Simulation summary

r²SCAN with HSE06 band edges gives Mg vacancy in MgZn2(AsO4)2 (P21/c) (remark: further charges may be stable) an ε(1-/2-) − E$_{v}$ of 2.32 eV and an E$_{c}$ − ε(1-/2-) of 2.57 eV.
HSE06 predicts that Te vacancy in GaAlTe2 (P-6m2) (site 2i at 2/3 1/3 0.14) has an acceptor ionization energy (0/1-) of 0.66 eV, an E$_{c}$ − ε(0/1-) of 0.54 eV, an ε(1-/2-) − E$_{v}$ of 0.90 eV and an E$_{c}$ − ε(1-/2-) of 0.30 eV.